Calculated properties

Q: What does r2SCAN give for Ti2BiSe [P21/c]?
A: The closest Ti–Se contact distance is 2.57 angstrom and the closest Ti–Bi contact distance is 2.78 angstrom.

Q: What does r2SCAN give for AgTeOF3 [No. 86]?
A: The closest Te–O contact distance is 1.92 angstrom, the closest Te–F contact distance is 2.00 angstrom, the closest Ag–F contact distance is 2.38 angstrom and the closest Ag–O contact distance is 2.45 angstrom.

Task: estimate the r2SCAN result for Ca2Cu2Sn3 [No. 12].
Answer: closest Cu–Sn contact distance 2.64 angstrom and closest Ca–Cu contact distance 3.08 angstrom

Q: What does r2SCAN give for PbCr3S5 [No. 12]?
A: The closest Cr–S contact distance is 2.35 angstrom and the closest Pb–S contact distance is 2.76 angstrom.

Q: What does r2SCAN+rVV10 give for Sr8IrAu2 [No. 12]?
A: The closest Sr–Ir contact distance is 2.90 angstrom and the closest Sr–Au contact distance is 3.05 angstrom.

Task: estimate the r2SCAN result for Li2Ca3BiO6 [No. 12].
Answer: closest Bi–O contact distance 2.27 angstrom, closest Li–O contact distance 2.32 angstrom and closest Ca–O contact distance 2.33 angstrom

Q: What does r2SCAN give for Hf3Zr2Mn [No. 65]?
A: The closest Hf–Mn contact distance is 2.58 angstrom and the closest Hf–Zr contact distance is 3.06 angstrom.

Task: estimate the r2SCAN result for Mg2TiZn3 [P4/mmm].
Answer: closest Ti–Zn contact distance 2.71 angstrom and closest Mg–Zn contact distance 2.81 angstrom